Computed values

With r2SCAN+rVV10, we obtain for monoclinic Tl3U2NpS6 [C2/m, No. 12] an occupation n_6s per Tl atom of 1.9, a thallium 6s band centre (filled states only, valence band top at zero) of -5.89 eV, an occupation n_6p per Tl atom of 0.9, an occupation n_6d per U atom of 2.1, an occupation n_5f per U atom of 3.1 and a uranium 5f band centre (filled states only, valence band top at zero) of -0.75 eV.

Calculations on the (100) surface of YFe2Ge2 [I4/mmm] (3.9 Å film) with DFT-r2SCAN (remark: doubtful) yield a WF of 4.2 eV.

Calculations on tetragonal Pd2AgZn [P4/mmm, No. 123] with HSE03 yield a Debye temperature derived from elastic moduli of 276.2 K.

With r2SCAN+rVV10, we obtain for amorphous La50Ta50 oxide (remark: a learned potential made the glass) a gravimetric density of 7.261 g/cc, a Young's modulus of 88.054 GPa, an average cation coordination of 6.583, an average bond distance of 2.272 Å and a formation energy of -3.453 eV/atom.

With DFT-r2SCAN, we obtain for orthorhombic Zr3NiIr2Zn2Ga [Amm2, No. 38] an ε2 at 3 eV excluding the intraband (Drude) term of 15 and an ε2 at 5 eV excluding the intraband (Drude) term of 11.

With DFT-PBEsol, we obtain for tetragonal MgZn2S2Se [I-4m2, No. 119] (remark: without LO-TO splitting) a highest optical phonon frequency at Γ of 363 cm⁻¹.

Calculations on monoclinic Y4GeTe2Se [P2/m, No. 10] with r2SCAN+rVV10 yield a volume per atom of 27 Å³/atom.

Calculations on tetragonal Ti5Co4Pt [P4/mmm, No. 123] with DFT-r2SCAN yield a magnetization M of 0.0 Bohr magnetons per atom.

With HSE06 with spin–orbit coupling, we obtain for the In0.1875Al0.6875Ga0.125N/AlN heterojunction, pseudomorphic on AlN(0001) (remark: this method failed a lab check: barrier for holes) a valence-band offset (In0.1875Al0.6875Ga0.125N minus AlN) of 0.502 eV.

With DFT-r2SCAN, we obtain for orthorhombic CaAu4Zn [Cmcm, No. 63] a volumetric mass density of 12.8 g/cc.

With r2SCAN with spin–orbit coupling, we obtain for electrons in the conduction band of tetragonal In4GeSb2Te [I-42m, No. 121] (remark: The undoped crystal's own electrons and holes change the coefficient by 10 μV/K or more up to 10¹⁸ per cm³ at 600 K and up to 10¹⁹ at 900 K, and the second set's often at heavier doping and lower temperature too. Those values hang on the gap, and on giving electrons and holes the same relaxation time. r2SCAN usually makes a gap too narrow. HSE06 gives these bands a gap of 0.22 eV) a Seebeck coefficient α for a doping density of 1e+18/cm³ at 600 K of -86 uV/K and a Seebeck coefficient α for a doping density of 1e+19/cm³ at 600 K of -74 uV/K.

Calculations on orthorhombic BaIr2In5 [Immm, No. 71] with DFT-r2SCAN yield a C11 of 84.8 GPa, a C12 of 56.1 GPa, a C13 of 32.9 GPa, a C22 of 122 GPa, a C23 of 58.8 GPa and a C33 of 85.1 GPa.

Calculations on monoclinic Sc4SnO [C2/c, No. 15] with DFT-r2SCAN yield a mean Bader charge on scandium atoms of 0.86 e, a mean Bader charge on tin atoms of -1.88 e and a mean Bader charge on oxygen atoms of -1.56 e.

With DFT-r2SCAN, we obtain for triclinic SrCaBiCmO6 [P-1, No. 2] an enthalpy of formation of -2.6 eV/atom.

Calculations on ZrNiAl-type ErPdAl with DFT-r2SCAN yield a ρλ along the worst axis of 18.2 ×10⁻¹⁶ Ω m².

Calculations on electrons in the conduction band of orthorhombic Ca2ZnWN4 [Pmn2_1, No. 31] with HSE06 with spin–orbit coupling yield a Seebeck coefficient α for a doping density of 1e+18/cm³ at 900 K of -711 uV/K, a Seebeck coefficient α for a doping density of 1e+19/cm³ at 900 K of -512 uV/K, a Seebeck coefficient α for a doping density of 1e+20/cm³ at 900 K of -314 uV/K and a Seebeck coefficient α for a doping density of 1e+21/cm³ at 900 K of -120 uV/K.

With r2SCAN+U+rVV10, we obtain for triclinic CoCl3F4 [P-1, No. 2] a magnetization M of 0.0 Bohr magnetons per atom.

With r2SCAN+rVV10, we obtain for CaCu [P63/mmc] a Ca 3d partial density of states at the Fermi level per eV per Ca atom of 0.43 and a Cu 3d partial density of states at the Fermi level per eV per Cu atom of 0.060.

With PBE0, we obtain for Mg on the Hf site in ordered Hf0.5Zr0.5O2 [Pc, No. 7] (chemically ordered alloy) (remark: the host may rearrange around Mg_Hf(0)) a (0/−) thermodynamic transition level above the valence band edge of 1.39 eV.

With DFT-r2SCAN, we obtain for tetragonal Y2Ni3PdSi4 [P-4m2, No. 115] a mean Y Bader volume of 14.3 Å^3, a mean Ni Bader volume of 14.8 Å^3, a mean Pd Bader volume of 18.9 Å^3 and a mean Si Bader volume of 14.9 Å^3.

Calculations on monoclinic SrCa5O6(111) surface [C2/m, No. 12] (Ca2O2 termination above Ca2O2, from the bulk band edges) with DFT-HSE06 yield a valence band maximum below the vacuum level of 5.1 eV.

With r2SCAN+rVV10, we obtain for monoclinic Sr3Al2Bi4(100) surface [C2/c, No. 15] (Al termination above Bi) a shift of the outer Al atoms toward the vacuum, relative to the slab midplane of -0.67 Å.

With DFT-r2SCAN, we obtain for Ca3SbN [P63/mmc] (remark: another defect is cheaper) a lowest antisite pair formation energy of 7.66 eV.

Calculations on monoclinic Zn2HfO4 [C2/m, No. 12] (+0.5% biaxial strain parallel to (010)) with DFT-PBEsol yield a min. optical phonon freq. at Γ (imag. as negative) of 80.64 cm⁻¹.